When SiTe$_2$O$_8$ (space group #3) is calculated with HSE06, the unit cell volume (44 atoms) is 548.2 Å³.

When Al$_2$Ga$_2$N$_3$Sb (space group #160) is calculated with r2SCAN, the unit cell volume (hexagonal axes) is 357.0 Å³ and the number of formula units Z is 3.

We ran rev-vdW-DF2 on MoWSe$_3$Te (space group #156) and found that its unit cell volume is 260.3 Å³ and its number of atoms in the cell is 12.

When Pb$_3$Cd$_3$S$_2$Se$_4$ (space group #156) is calculated with N12, the unit cell volume (12 atoms) is 382.6 Å³.

We ran PBEsol on FePt3 (space group P4/mmm) and found that its unit cell volume is 57.17 Å³ and its number of atoms in the cell is 4.

We ran r2SCAN on InHf$_4$C$_2$ (space group #63) and found that its unit cell volume is 465.6 Å³ and its number of atoms in the cell is 28.

We ran PET-MAD-S 1.6 (machine-learned potential) on Be$_4$Ra$_2$AsP$_3$ (space group #38) and found that its unit cell volume is 392.9 Å³, its number of atoms in the cell is 20 and its volume per atom is 19.64 Å³.

We ran EAM (force field) on W$_5$Ti$_4$ (space group #164) and found that its unit cell volume is 149.2 Å³ and its number of atoms in the cell is 9.